Crystal & Symmetry & Functional & Result \\
\hline
Ca2IrCu & Amm2 & DFT-r2SCAN & Bader volume averaged over Ca sites 15.0 Å3; Bader volume averaged over Ir sites 36.0 Å3; Bader volume averaged over Cu sites 25.2 Å3 \\
monoclinic RbTl$_2$ScF$_6$ & P2$_1$/c & DFT-r2SCAN & Bader volume averaged over Rb sites 25.6 Å3; Bader volume averaged over Tl sites 31.0 Å3; Bader volume averaged over Sc sites 8.1 Å3; Bader volume averaged over F sites 16.3 Å3 \\
monoclinic CsRbTcO$_4$ & P2$_1$/m & DFT-r2SCAN & Bader volume averaged over Cs sites 35.1 Å3; Bader volume averaged over Rb sites 25.6 Å3; Bader volume averaged over Tc sites 12.4 Å3; Bader volume averaged over O sites 18.9 Å3 \\
orthorhombic ErPdGa & Pnma & DFT-r2SCAN & Bader volume averaged over Er sites 15.9 Å3; Bader volume averaged over Pd sites 23.3 Å3; Bader volume averaged over Ga sites 17.8 Å3 \\
orthorhombic Ba$_4$Sn$_3$O$_{10}$ & Cmce & DFT-r2SCAN & Bader volume averaged over Ba sites 24.2 Å3; Bader volume averaged over Sn sites 9.9 Å3; Bader volume averaged over O sites 15.1 Å3 \\
tetragonal Mg$_2$Pt$_6$B & P4/mmm & DFT-r2SCAN & Bader volume averaged over Mg sites 5.3 Å3; Bader volume averaged over Pt sites 19.6 Å3; Bader volume averaged over B sites 4.9 Å3 \\
tetragonal SrPt$_2$Ga$_2$ & I4/mmm & DFT-r2SCAN & Bader volume averaged over Sr sites 17.9 Å3; Bader volume averaged over Pt sites 23.1 Å3; Bader volume averaged over Ga sites 16.6 Å3 \\
monoclinic C$_{12}$H$_6$N$_2$O$_2$S$_2$ & P2$_1$/c & r²SCAN+rVV10 & Bader volume averaged over C sites 9.2 Å3; Bader volume averaged over H sites 5.3 Å3; Bader volume averaged over O sites 18.0 Å3; Bader volume averaged over N sites 15.1 Å3; Bader volume averaged over S sites 24.1 Å3 \\
tetragonal Y$_2$Pt$_3$ZnSi$_4$ & P$\bar{4}$m2 & DFT-r2SCAN & Bader volume averaged over Y sites 14.9 Å3; Bader volume averaged over Pt sites 25.1 Å3; Bader volume averaged over Zn sites 13.7 Å3; Bader volume averaged over Si sites 13.0 Å3 \\
triclinic V$_3$OF$_{11}$ & P1 & r²SCAN+U+rVV10 & Bader volume averaged over V sites 6.5 Å3; Bader volume averaged over O sites 13.4 Å3; Bader volume averaged over F sites 13.5 Å3 \\
orthorhombic Sc$_{12}$Cu$_5$Sn & Immm & DFT-r2SCAN & Bader volume averaged over Sc sites 15.8 Å3; Bader volume averaged over Cu sites 27.5 Å3; Bader volume averaged over Sn sites 43.1 Å3 \\
Nd3SbO7 & Cmcm & DFT-r2SCAN & Bader volume averaged over Nd sites 16.5 Å3; Bader volume averaged over Sb sites 8.9 Å3; Bader volume averaged over O sites 14.3 Å3 \\